DFT results

formula	space group	functional	reflectance at 450 nm [%]	reflectance at 550 nm [%]	reflectance at 633 nm [%]	reflectance at 650 nm [%]
Y3PdIn3Si2	P-62m	DFT (r2SCAN)	57	46	52	52
Rh<sub>5</sub>GaSn<sub>2</sub>	Pbam	DFT (r2SCAN)	53	60	62	63
Ag<sub>4</sub>Al<sub>7</sub>	C2/m	DFT (r2SCAN)	78	79	79	79
Ag<sub>3</sub>AuZn<sub>4</sub>	I4/mmm	DFT (r2SCAN)	61	70	76	78
NiPt<sub>4</sub>Au	P4/mmm	DFT (r2SCAN)	63	68	73	73
SrYSi<sub>3</sub>	Cmcm	DFT (r2SCAN)	38	35	46	49
Rh<sub>2</sub>CuZn<sub>3</sub>	P4/mmm	DFT (r2SCAN)	56	59	59	59
YNi<sub>4</sub>Pd	F-43m	DFT (r2SCAN)	58	61	62	63